Cs<sub>2</sub>BaZn<sub>2</sub>Se<sub>4</sub> in C2/m, #12 / DFT (r2SCAN) / unit cell volume: 602.6 Å³ / number of formula units Z: 2 / volume per atom: 33.48 Å³
C<sub>48</sub>H<sub>20</sub>I<sub>4</sub> in P-1, #2 / rVV10 / unit cell volume (72 atoms): 839.6 Å³ / volume per atom: 11.66 Å³